Simulation summary

crystal & space group & system & functional & electronic specific heat coefficient C_el/T [mJ/(mol K²)] & experiment \\
\hline
NbVCu8 & Cmmm & - & PBEsol+DMFT & 14.83 & - \\
FeB & P-6m2 & ε_[1-100] = +0.75%, uniaxial & PBEsol+DMFT & 2.698 & unstrained FeB (Pnma): Sommerfeld coefficient 10.33 mJ/(mol K²) \\